Computed values

AcB3O6 in C2/c
functional: r2SCAN meta-GGA
unit cell volume (Z = 4): 447.2 Å³
volume per atom: 11.18 Å³